Calculated properties

Task: estimate the PET-OMat-S+D3(BJ) (machine-learned potential) result for neutral V_{S} (next to 1 Hf and 2 Zr) in a sheet of HfS3Se3Zr2 (27-atom cell, from the pure elements).
Answer: E_form 3.5 eV

Q: What does r²SCAN give for GaYZn [P6_3/mmc]?
A: The interband contribution to ε2 at 0.5 eV is 130, the interband contribution to ε2 at 0.75 eV is 33, the interband contribution to ε2 at 1 eV is 18, the interband contribution to ε2 at 1.25 eV is 21, the interband contribution to ε2 at 1.5 eV is 24 and the interband contribution to ε2 at 2 eV is 12.

Q: What does HSE06 give for GeSi4Sn3 [Pmm2] (+0.8% biaxial strain in the (010) plane)?
A: The frequency of the lowest Γ-point optical mode (negative values denote imaginary frequencies) is 70.62 cm-1.

Task: estimate the r²SCAN result for InNb2Ni2 [P4/mbm].
Answer: electric field gradient Vzz at Nb 9.39 ×10²¹ V/m², asymmetry parameter of the electric field gradient at Nb 0.15, magnitude of CQ(Nb) 72.7 MHz, highest Nb NQR frequency 12.1 MHz, electric field gradient Vzz at Ni -3.07 ×10²¹ V/m² and asymmetry parameter of the electric field gradient at Ni 0.11

Q: What does r²SCAN give for Ba2PPt8 [Amm2]?
A: The bare Drude plasma energy is 3.19 eV, the unscreened plasma energy (minimum over polarisation directions) is 2.39 eV, the Q_LSP (−ε′/ε″) at 633 nm is 0.06, the solar-weighted absorptance of an optically thick sample is 41 %, the T_lum (film thickness 10 nm) is 22 % and the hyperbolic window width is 0.00 eV.

Task: estimate the LDA result for MnNiY [Pmma].
Answer: density of states within about 0.2 eV of the Fermi energy 1.211 states/eV per atom

Task: estimate the r2SCAN+U result for double perovskite Ca2NiO6W (at 300 K).
Answer: intragrain lattice thermal conductivity along a for a grain size of 100 nm 3.7 W/m-K, single-grain lattice thermal conductivity κl (b axis, 100 nm grain) 3.4 W/m-K and lattice thermal conductivity along the c axis within a single 100 nm grain 3.8 W/m-K

Task: estimate the r²SCAN result for bismuth titanium niobate [P2_1].
Answer: VB1–VB2 splitting 0.23 eV